Calculated properties

| Formula | Space group | Method | Result |
|---|---|---|---|
| tetragonal Sn3Cu4MgSr2 | P-4m2 | r2SCAN | unit cell volume (10 atoms) 218.3 Å³ |
| Ca6SnSe2S6 | Fm-3m | HSE06 | unit-cell volume 1518 Å³; number of formula units Z 4 |
| Cd5Sn | R32 | revPBE | unit cell volume (hexagonal axes) 451.2 Å³; number of atoms in the cell 18 |
| orthorhombic Tc2Ge | Pnma | PBEsol | unit cell volume 168.0 Å³; number of atoms in the cell 12 |
| monoclinic MoGeAs | C2/m | r2SCAN | conventional cell volume 202.3 Å³; number of formula units Z 4 |
| Rb2PdF5 | P4/mmm | HSE12s | unit cell volume (8 atoms) 158.3 Å³ |
| hexagonal Hg3Li5 | P63/mcm | PBEsol | unit cell volume (16 atoms) 293.0 Å³ |
| hexagonal Al12Ag7Sr2 | P-6 | r2SCAN | cell volume 398.6 Å³; number of atoms in the cell 21 |
| kesterite ZnAg2SiSe4 | - | LDA | volume of the conventional unit cell (Z = 2) 365.0 Å³ |
| hexagonal MoTaTe4 | P-6m2 | LDA | volume of the conventional unit cell (Z = 1) 145.4 Å³ |
| orthorhombic PbCsCl3 | Pnma | PBE | cell volume V 711.6 Å³; number of formula units Z 4; volume per atom 35.58 Å³ |
| monoclinic Hg2MgS3 | Cc | HSE06 | volume of the conventional unit cell 596.0 Å³; number of formula units Z 4 |